At the r2SCAN+rVV10 level, Si0.54Al0.24Y0.22O1.64N0.086 glass (remark: a learned potential made the glass; this method failed its lab check; its conductivities tend to be low) shows an Allen–Feldman κ at 100 K of 0.406 W/(m K), an Allen–Feldman κ at 150 K of 0.570 W/(m K), an Allen–Feldman κ at 200 K of 0.685 W/(m K), an Allen–Feldman κ at 250 K of 0.768 W/(m K), an Allen–Feldman κ at 400 K of 0.912 W/(m K) and an Allen–Feldman κ at 500 K of 0.962 W/(m K).
According to r2SCAN+rVV10, 71.8HfO2-10.5La2O3-17.7TiO2 glass (mol%) (remark: a learned potential made the glass; this method failed its lab check; its conductivities tend to be low) has an Allen–Feldman κ at 600 K of 0.965 W/(m K).
According to r2SCAN+rVV10, amorphous Hf54Zr20Y15Si11 oxynitride with 35% N (remark: a learned potential made the glass; this method failed its lab check; its conductivities tend to be low) has an Allen–Feldman κ at 100 K of 0.398 W/(m K), an Allen–Feldman κ at 150 K of 0.547 W/(m K), an Allen–Feldman κ at 200 K of 0.659 W/(m K), an Allen–Feldman κ at 250 K of 0.741 W/(m K), an Allen–Feldman κ at 400 K of 0.875 W/(m K) and an Allen–Feldman κ at 500 K of 0.916 W/(m K).
At the r2SCAN+rVV10 level, In16As7Se77 glass (remark: a learned potential made the glass; this method failed its lab check; its conductivities tend to be low) shows an Allen–Feldman κ at 100 K of 0.139 W/(m K), an Allen–Feldman κ at 150 K of 0.147 W/(m K), an Allen–Feldman κ at 200 K of 0.150 W/(m K), an Allen–Feldman κ at 250 K of 0.152 W/(m K), an Allen–Feldman κ at 400 K of 0.153 W/(m K) and an Allen–Feldman κ at 500 K of 0.154 W/(m K).
According to r2SCAN+rVV10, 57.1ZnO-16.1In2O3-18.6HfO2-8.1Ga2O3 glass (mol%) (remark: a learned potential made the glass; this method failed its lab check; its conductivities tend to be low) has an Allen–Feldman κ at 600 K of 0.903 W/(m K).
According to r2SCAN+rVV10, amorphous Si34Se37Te29 (remark: a learned potential made the glass; this method failed its lab check; its conductivities tend to be low) has an Allen–Feldman κ at 600 K of 0.145 W/(m K).
According to r2SCAN+rVV10, SiO1.333N0.444 glass (remark: a learned potential made the glass; the cells have voids; this method failed its lab check; its conductivities tend to be low) has an Allen–Feldman κ at 600 K of 1.18 W/(m K).
At the r2SCAN+rVV10 level, 62Ta2O5-24Nb2O5-14La2O3 glass (mol%) (remark: a learned potential made the glass; this method failed its lab check; its conductivities tend to be low) shows an Allen–Feldman κ at 100 K of 0.358 W/(m K), an Allen–Feldman κ at 150 K of 0.481 W/(m K), an Allen–Feldman κ at 200 K of 0.570 W/(m K), an Allen–Feldman κ at 250 K of 0.635 W/(m K), an Allen–Feldman κ at 400 K of 0.745 W/(m K) and an Allen–Feldman κ at 500 K of 0.782 W/(m K).